DFT results

r2SCAN predicts that CoNi5Al6 (space group Cmmm) has an electric field gradient V_zz at Co of 0.71 ×10²¹ V/m², a (V_xx − V_yy)/V_zz at the Co site of 0.10, a Co NQCC (absolute value) of 7.23 MHz and a position of the highest-frequency peak in the cobalt NQR spectrum of 1.55 MHz. r2SCAN gives Ca2NbWN5 (space group Cmc2_1) an electric field gradient V_zz at Nb of 8.43 ×10²¹ V/m², a (V_xx − V_yy)/V_zz at the Nb site of 0.21, a Nb NQCC (absolute value) of 65.2 MHz, a position of the highest-frequency peak in the niobium NQR spectrum of 10.8 MHz, an electric field gradient V_zz at W of 24.1 ×10²¹ V/m² and a (V_xx − V_yy)/V_zz at the W site of 0.41.